- amorphous Si21.1Al14.7O64.2: r2SCAN+rVV10 (remark: a learned potential made the glass) volumetric mass density 2.41 g cm⁻³
- AlGaAu (space group F-43m): r2SCAN computed E_g^SOC 0.00 eV